- Zr-Re-Tc compound Zr<sub>2</sub>ReTc<sub>3</sub> (R-3m, no. 166): r²SCAN mass density 10.72 g/cm^3, energy relative to the most stable decomposition products 27 meV atom⁻¹, cohesive energy E<sub>c</sub> 6.63 eV per atom, N(E<sub>F</sub>) 1.17 per eV per atom
- lanthanum gold arsenide (La<sub>3</sub>Au<sub>3</sub>As<sub>4</sub>) (I-43d, no. 220): r2SCAN+rVV10 mass density 9.27 g/cm^3, energy relative to the most stable decomposition products 53 meV atom⁻¹, cohesive energy E<sub>c</sub> 4.70 eV per atom
- potassium tin fluoride (KSnF<sub>5</sub>) (P4/mmm, no. 123): r²SCAN mass density 3.30 g/cm^3, cohesive energy E<sub>c</sub> 4.08 eV per atom
- ThOTe (thorium oxytelluride) (R-3m, no. 166): r2SCAN+rVV10 mass density 8.12 g/cm^3, cohesive energy E<sub>c</sub> 6.59 eV per atom [expt.: ThOTe (PbFCl type, P4/nmm): density = 9.72 g/cm³ (X-ray density, X-ray diffraction)]
- Sr(O<sub>2</sub>)<sub>2</sub> (strontium superoxide) (I4/mcm, no. 140): r²SCAN mass density 3.66 g/cm^3, cohesive energy E<sub>c</sub> 3.69 eV per atom
- K3LaI3Br3 (R3): r2SCAN+rVV10 mass density 3.37 g/cm^3, cohesive energy E<sub>c</sub> 3.46 eV per atom
- ScOs2B3 (Cmcm): r²SCAN mass density 11.86 g/cm^3, cohesive energy E<sub>c</sub> 7.04 eV per atom, N(E<sub>F</sub>) 0.18 per eV per atom
- HgNi2O4 (I41/a): r2SCAN+U mass density 8.05 g/cm^3, energy relative to the most stable decomposition products 53 meV atom⁻¹